First-principles data

Q: What does r2SCAN meta-GGA give for HfZr2Ni4Ge4 in Immm?
A: The calculated VBM–CBM gap is 0.00 eV.

Q: What does r2SCAN meta-GGA give for Tl2IrF6 in P-3m1?
A: The calculated VBM–CBM gap is 0.54 eV.

When bulk Pb5S2I6 (C2/m) is measured, the optical gap is 2.0 eV (approximate value, reflection spectra).
Task: estimate the r2SCAN+rVV10 result for a 2D sheet of Pb5S2I6 in C2/m (2L).
Answer: calculated VBM–CBM gap 2.20 eV

Task: estimate the HSE06 hybrid DFT result for In4GaS6 in Cc.
Answer: calculated VBM–CBM gap 0.00 eV